formula & space group & case & measured & method & result \\
\hline
MgO & Fm-3m & - & band gap = 7.6 eV & DFT-LDA & theoretical bandgap energy 5.0 eV \\
Cs$_{4}$MnS$_{4}$ & Immm & - & - & r²SCAN+rVV10 & maximum on-site magnetic moment 4.13 μ_B; magnetisation μ$_{0M}$ 0.00 T; energy gain of the FM state over the most stable alternative spin configuration -125 meV per magnetic atom \\
YO$_{3}$H$_{3}$ & Pc & - & - & a learned potential, which relaxed it where DFT didn't & MLIP-relaxed volume 10.33 A^3/atom; formation energy ΔE$_{f}$ predicted by a machine-learned interatomic potential (MLIP) for its own relaxed structure -2.143 eV per atom; energy above hull after MLIP-only relaxation 50 meV atom⁻¹ \\
IrAl3 & Pm-3m & - & - & GGA-PBE & frequency of the lowest Γ-point optical mode (negative values denote imaginary frequencies) 124.2 cm^-1 \\
Li$_{3}$SrMg$_{4}$Pt$_{2}$ & R$\bar{3}$m & - & - & r2SCAN meta-GGA & E$_{form}$ -0.5 eV per atom \\
GdCo$_{2}$Ni$_{2}$B$_{4}$ & Pmmn & - & - & r2SCAN meta-GGA & incompressibility 223 GPa \\
lanthanum monoselenide & Fm$\bar{3}$m & lattice fixed to that of LaSb & - & MACE-MPA-0 (machine-learned potential) & VRH shear modulus G 18.33 GPa; E$_{VRH}$ 44.09 GPa; elastic stiffness constant C$_{11}$ 55.83 GPa; elastic stiffness constant C$_{12}$ 9.17 GPa; elastic stiffness constant C$_{44}$ 15.59 GPa; Poisson's ratio (Hill) 0.203 \\
NiAg$_{2}$Al & F$\bar{4}$3m & - & - & GGA-PBEsol & atomic volume 14 A^3/atom \\